Formula, Symmetry, Case, Method, Remark, Result, experiment
gibbsite aluminum hydroxide, -, -, r²SCAN+rVV10, -, E_hull 12 meV/atom; cohesive energy (E_coh) 4.67 eV atom⁻¹; density 2.59 g/cc, "cohesive energy 716.42 kcal/mol (enthalpy of atomisation at 298.15 K), density 2.53 g/cm³ (bayerite, 298 K)"
Mg-Ta-Pd compound MgTa₂Pd₉, P4/mmm, -, DFT (r2SCAN), -, Fermi-level density of states g(E_F) in the presence of SOC 0.22 per eV per atom, -
a-Sc₀.₈Nb₀.₂O₁.₂₄N₀.₃₁/4H-SiC, -, -, r²SCAN with hybrid band edges, a learned potential made the glass, valence-band offset ΔE_v (barrier for holes) 1.627 eV, -
BaAgScTe₃ (barium silver scandium telluride), P2₁/m, "(1 0 0) slab, outermost layer Ag, subsurface Te, from the bulk band edges", r²SCAN+rVV10, -, E_vac − E_VBM 4.48 eV, -